Computed values

DFT-r2SCAN predicts that La2Pt6Sb (C2/m) has a nearest neighbours (Pt–Sb) of 2.63 Å and a nearest neighbours (La–Pt) of 3.02 Å.

DFT-r2SCAN gives Sr2Ir12Si7 (strontium iridium silicide) (P-3) a reflectance (450 nm) of 49 %, a reflectance (550 nm) of 52 %, a reflectance (633 nm) of 55 % and a reflectance (650 nm) of 56 %.